First-principles data

compound, space group, theory, remark, result
OsSbTe, P2_1/c, r2SCAN meta-GGA, -, total magnetic moment 0.00 μB/formula unit
CdS2O6, R-3, r2SCANh, -, magnetic moment per formula unit 0.00 μB
NaSi2BO6, P-1, r2SCAN meta-GGA, -, total magnetic moment per formula unit 0.00 μB
CdPb2O, I4/mmm, r2SCAN+rVV10, -, magnetic moment 0.00 μB/formula unit
Li5TlCl8, Cmmm, r2SCAN meta-GGA, -, magnetic moment 0.00 μB per formula unit
Mn5P3, I4/mcm, DFT (PBEsol), another spin order may be lower, net magnetic moment 7.55 μB/formula unit
K2PbP4O12, I-4, r2SCAN meta-GGA, -, total spin moment per formula unit 0.00 μB
Lu3Pd2Ga9, Immm, r2SCAN meta-GGA, -, total spin moment per formula unit 0.00 μB
SrCaZr2O6, R-3, B3LYP, -, total magnetic moment 0.00 μB per formula unit
VIr2Te6, C2/m, HSE06 hybrid DFT, other calculations of this phase find no net moment, magnetic moment per formula unit 2.37 μB
Sr2IrO3, Immm, r2SCAN meta-GGA, -, total spin moment 0.00 μB/formula unit
RbNaHfF6, Cmcm, r2SCAN meta-GGA, -, total magnetic moment 0.00 μB/formula unit